Simulation summary

DFT-PBEsol predicts that ordered SrHf0.5Ti0.5O3 (space group Amm2, orthorhombic) has an electron band mass of 2.17 m_e. DFT-r2SCAN predicts that MgTiN2 (space group R-3m) has an electron band mass of 0.49 m_e. SCAN gives rock-salt barium monoxide an electron band mass of 0.47 m_e. In experiments on BaO (phase not stated), the electron mass is 0.86 m_e (500 to 700 K, polaron, Hall mobility). DFT-PBE predicts that chalcopyrite-type LiN2P ([100] axis strained uniaxially by +2%) has an electron band mass of 0.46 m_e.